{"compound": "melt-quenched amorphous Sb19Se81", "method": "r²SCAN+rVV10", "remark": "a learned potential made the glass", "density [g/cm³]": 4.686, "mean bond length [Å]": 2.512, "formation energy [eV/atom]": -0.0264}
{"compound": "Nb15Ti", "space_group": "Pm-3m", "system": "+2.4% equibiaxial strain in (110)", "method": "DFT-r2SCAN", "density [g/cm³]": 8.264, "mean distance to the nearest neighbour [Å]": 2.798, "shortest distance from Ti to its first shell of neighbours [Å]": 2.844, "longest distance from Ti to its first shell of neighbours [Å]": 2.912, "strain normal to the (110) plane [%]": -3.839}